We ran SOGGA11 on a Ca-for-Ba substitution (Ca$_{Ba}$) in Ba$_2$Au$_3$SnSb$_4$ [C222, orthorhombic] (substituted fraction x = 1/6) (remark: doubtful: it includes the strain energy of another functional's geometry) and found that its substitution energy is 0.97 eV. We ran r²SCAN+D3(BJ)-ATM+SOC on a S-for-As substitution (S$_{As}$) (next to 3 Ga and 1 In) in In$_3$Ga$_4$As$_2$Sb$_5$ [P1, triclinic] (substituted fraction x = 1/4) (remark: doubtful: it includes the strain energy of another functional's geometry) and found that its substitution energy is 0.02 eV. We ran optB86b-vdW on a Sn-for-Cu substitution (Sn$_{Cu}$) in stannite Cu$_2$ZnGeTe$_4$ (substituted fraction x = 1/8) (remark: doubtful: it includes the strain energy of another functional's geometry) and found that its substitution energy is 1.06 eV. We ran SevenNet-l3i5 (machine-learned potential) on a Sn-for-vanadium substitution (Sn$_{V}$) (12-fold site) in V$_3$B$_2$ [P4/mbm, tetragonal] (substituted fraction x = 1/18) and found that its substitution energy is 2.15 eV. When a Cd-for-Ga substitution (Cd$_{Ga}$) in ordered Ga$_{0.25}$Al$_{0.75}$Sb [P3m1, trigonal] (substituted fraction x = 1/4) is calculated with r²SCAN, the substitution energy is 0.70 eV. We ran r²SCAN on S substituting for O (site 1 of 2) in MgY2HfO6 [R3] (1 in 24) (remark: doubtful: two programs disagree under PBEsol) and found that its substitution energy is 4.17 eV. When a Ta-for-Ti substitution (Ta$_{Ti}$) in TiNiAl$_5$ [R3m, rhombohedral] (substituted fraction x = 1/4) is calculated with r²SCAN, the substitution energy is 0.19 eV. When a Sn-for-Ti substitution (Sn$_{Ti}$) in Ti$_3$N [R-3c, rhombohedral] (substituted fraction x = 1/24) is calculated with r²SCAN+SOC (remark: doubtful: it includes the strain energy of another functional's geometry), the substitution energy is 1.67 eV. When Ag substituting for Ru in Ta3Ru [Fm-3m] (1 in 8) is calculated with r²SCAN (remark: doubtful), the substitution energy is 2.64 eV. We ran MACE-MPA-0 (machine-learned potential) on an As-for-N substitution (As$_{N}$) in AcZn$_2$PN$_4$ [I-42m, tetragonal] (substituted fraction x = 1/16) and found that its substitution energy is 2.37 eV. We ran PET-OMAD-S (machine-learned potential) on a Ge-for-As substitution (Ge$_{As}$) in Sc$_3$AsS$_2$ [C2/m, monoclinic] (substituted fraction x = 1/5) and found that its substitution energy is 0.99 eV. We ran MACE-MPA-0 (machine-learned potential) on Ga substituting for Zn in ZnInGeAs3 [Cm] (1 in 6) and found that its substitution energy is 0.12 eV. We ran HSE06 on a Ge-for-P substitution (Ge$_{P}$) (site 1 of 2) in B$_7$P$_2$As$_3$Sb$_2$ [R3m, rhombohedral] (substituted fraction x = 1/6) (remark: doubtful: it includes the strain energy of another functional's geometry) and found that its substitution energy is 1.66 eV. We ran r²SCAN+rVV10 on a W-for-Na substitution (W$_{Na}$) (6-fold site) in Na$_2$AuSn$_3$ [P6$_3$/mmc, hexagonal] (substituted fraction x = 1/8) and found that its substitution energy is 4.85 eV. When Ni substituting for Mg in MgVO3 [Cmcm] (1 in 6) is calculated with HSE06, the substitution energy is 3.10 eV. When Eu substituting for Ca in Ca2RuZn3 [R-3m] (1 in 8) is calculated with SevenNet-0 (machine-learned potential), the substitution energy is 0.02 eV.